Computed values

r²SCAN run on TlZnAsO₄ (P2₁) finished: cell volume V (Z = 4) = 450.8 Å³
GGA-PBEsol run on LaGe2TaO6 (P4/mmm) finished: unit cell volume = 153.1 Å³, number of atoms in the cell = 10, volume per atom = 15.31 Å³
PET-OMAD-S (machine-learned potential) run on silicon dioxide (SiO₂) (Ama2) finished: volume of the conventional unit cell = 370.6 Å³, number of formula units Z = 8
r²SCAN run on ZrV₂H₃ (R3̄) finished: volume of the conventional unit cell (hexagonal axes) = 337.7 Å³, number of atoms in the cell = 36
r2SCAN+rVV10 run on scheelite-type calcium molybdenum oxide finished: volume of the unit cell (24 atoms) = 306.0 Å³
r2SCAN+rVV10 run on Sn₂TeSe (Pmn2₁) finished: volume of the conventional unit cell = 238.9 Å³, number of formula units Z = 2, volume per atom = 29.86 Å³
GGA-PBE run on hexagonal close-packed osmium finished: volume of the conventional unit cell (2 atoms) = 28.55 Å³
GGA-PBEsol run on Cs2CuAs (Cmcm) finished: unit-cell volume (Z = 4) = 533.8 Å³, volume per atom = 33.36 Å³